DFT results

With r2SCAN, we obtain for PtRuTi in Amm2, #38 a cell volume per atom of 14.7 Å^3/atom.

With r2SCAN, we obtain for Al2GaRh in Cmcm, #63 a DOS(E_F) of 0.28 per eV per atom.

With r2SCAN+U, we obtain for Ca2NiO4 in I4/mmm, #139 a magnetization M of 0.00 μB/atom.

With r2SCAN, we obtain for AgFePd2 in P4/mmm, #123 a real part of the relative permittivity at 633 nm of -0.01 and an imaginary part of the dielectric function at 633 nm of 22.